Computed values

Compound & Space group & Theory & Result \\
\hline
hexagonal PuRu$_3$B$_2$ & #191 & r2SCAN & Pu spin moment magnitude (with SOC) 4.50 μB; Ru spin moment magnitude (with SOC) 0.28 μB; net spin moment μ$_S$ from a spin-orbit calculation 4.02 μB per formula unit \\
monoclinic NaAc$_2$OsO$_6$ & #14 & r2SCAN & Os spin moment magnitude (with SOC) 1.33 μB \\
PuK$_2$RbO$_5$ & Immm, No. 71 & r2SCAN & Pu spin moment magnitude (with SOC) 1.02 μB \\
BaYb2Si3O10 & P21/m & r2SCAN & Yb spin moment magnitude (with SOC) 0.87 μB \\
trigonal KMnAcCl$_6$ & #163 & r2SCAN+U+rVV10 & Mn spin moment magnitude (with SOC) 4.51 μB \\
monoclinic Cu$_2$MnSnTe$_2$S$_2$ & #5 & r2SCAN & Mn spin moment magnitude (with SOC) 4.15 μB \\
hexagonal WFeP$_2$ & #194 & r2SCAN & Fe spin moment magnitude (with SOC) 1.79 μB \\
monoclinic LiUBr$_6$ & #15 & r2SCAN+rVV10 & U spin moment magnitude (with SOC) 1.10 μB \\
cubic Tl$_4$AgZn$_3$F$_{12}$ & #229 & r2SCAN & Ag spin moment magnitude (with SOC) 0.53 μB \\
tetragonal WCrAsO & #129 & r2SCAN & Cr spin moment magnitude (with SOC) 2.66 μB \\
triclinic Li$_8$TaO$_6$ & #2 & r2SCAN & Ta spin moment magnitude (with SOC) 0.37 μB \\
tetragonal MnPt$_9$Cu$_2$ & #123 & r2SCAN & Mn spin moment magnitude (with SOC) 4.05 μB \\